Computed values

1. triclinic AlPOTeSe2 (space group P1, no. 1): PBEsol static dielectric constant 9.9
2. trigonal SrCa2S3 (space group P-3m1, no. 164): PBEsol static dielectric constant 11.7
3. triclinic ZnCo(PO4)(OH) (space group P-1, no. 2): r2SCAN+U and HSE06 static dielectric constant 6.2
4. trigonal MgCd7O8 (space group P3m1, no. 156): r²SCAN static dielectric constant 10.5
5. triclinic Sr2B2S5 (space group P1, no. 1): r2SCAN and r2SCAN+rVV10 static dielectric constant 7.3
6. hexagonal BiSF (space group P63mc, no. 186): PBEsol static dielectric constant 28.5
7. CaBiTaO5 (space group P21): r2SCANh static dielectric constant 25.7
8. tetragonal NiMnTeO6 (space group P42nm, no. 102): r2SCAN+U and HSE06 static dielectric constant 13.5
9. rhombohedral BaCa2V2O8 (space group R-3, no. 148): r²SCAN static dielectric constant 13.0
10. triclinic AgSb2F12 (silver(II) hexafluoroantimonate) (space group P-1, no. 2): r2SCAN+rVV10 and HSE06 static dielectric constant 4.8
11. monoclinic C3H12Li2N6O7S (space group C2/c, no. 15): r2SCAN and r2SCAN+rVV10 static dielectric constant 5.2
12. Al2CF2 (space group P-3m1): r²SCAN (remark: doubtful: two programs disagree under PBEsol) static dielectric constant 28.8
13. triclinic LaTeO3F (space group P-1, no. 2), +1% axial strain along [100] at fixed cross-section: r²SCAN static dielectric constant 8.8
14. CsAgOsO4 (space group I-4): PBEsol (remark: doubtful) static dielectric constant 7.5
15. K2CdSiTe4 (space group I-42m), +2.4% shear strain between [110] and [001]: PBEsol (remark: doubtful) static dielectric constant 10.8
16. tetragonal InAlN2 (space group P-4m2, no. 115), under 3 GPa: PBEsol (remark: doubtful) static dielectric constant 10.7
17. Rb2CaMgAs2 (space group P-4m2): N12 (remark: doubtful) static dielectric constant 12.4
18. monoclinic Ag2CdSiTe2Se2 (space group C2, no. 5): r2SCAN and r2SCAN+rVV10 static dielectric constant 11.0
19. monoclinic LuMoO4I (space group C2/m, no. 12): PBEsol (remark: doubtful) static dielectric constant 11.7
20. ZnTi(SO4)3 (space group R3c): r²SCAN static dielectric constant 13.2
21. LaB2O4Cl (space group P-1): r²SCAN static dielectric constant 10.1
22. monoclinic MgZn5S2Se4 (space group Cm, no. 8), uniaxial [001] strain of -1%: r²SCAN static dielectric constant 8.6
23. triclinic RbBi2Br7 (space group P-1, no. 2): r2SCAN and r2SCAN+rVV10 static dielectric constant 12.7
24. tetragonal Ba2MgSe2I2 (space group I4/mmm, no. 139): r²SCAN static dielectric constant 14.5
25. cubic TaRhGe (space group F-43m, no. 216): PBEsol static dielectric constant 26.6
26. rutile titanium dioxide: r2SCAN+D3(BJ)-ATM static dielectric constant 361.6 [experimental value: static permittivity = 114 (rutile)]
27. monoclinic Sr2HoNbO6 (space group P21/c, no. 14): r²SCAN static dielectric constant 31.2 [experimental value: Sr2HoNbO6 (phase not stated): static permittivity = 32 (ceramic, microwave frequency)]
28. orthorhombic Ag2SiO3 (silver metasilicate) (space group P212121, no. 19): r²SCAN static dielectric constant 8.9
29. Li2CdSnS4 (space group I-42m), +3% biaxial strain in the (001) plane, other dimensions held: r²SCAN static dielectric constant 8.2
30. monoclinic Sn2ZnO3 (space group P21/m, no. 11): PBEsol static dielectric constant 18.3
31. cubic Sm3Sb5O12 (space group I-43m, no. 217): r²SCAN static dielectric constant 18.9
32. Pr2Sn2O7 (space group Fd-3m): r²SCAN static dielectric constant 16.8